Computed values

Task: estimate the DFT-r2SCAN result for VCoPd6 in P4/mmm.
Answer: bulk modulus K 183 GPa